DFT results

Within r2SCAN + SOC, (NH4)2PO2NH2S in P-1 is found to have a spin splitting ΔE_VB of 0.00 meV, a spin-splitting parameter α of the valence band of 0.00 eV Å, a spin splitting of the conduction band of 0.00 meV and a spin-splitting parameter α of the conduction band of 0.00 eV Å.